Calculated properties

LDA gives gamma-CuI [F-43m] a conventional cell volume of 202.5 Å³ and a number of atoms in the cell of 8.
GGA-PBEsol gives WCoNiSi3 [Pmm2] a volume of the conventional unit cell (6 atoms) of 81.13 Å³.
GGA-PBEsol gives LaBiO2S [P2_1/m] a unit cell volume (10 atoms) of 196.9 Å³ and a volume per atom of 19.69 Å³.
r2SCAN+rVV10 predicts that Ca2MgCdS4 [R-3m] has a unit-cell volume (hexagonal axes) of 498.0 Å³ and a number of formula units Z of 3.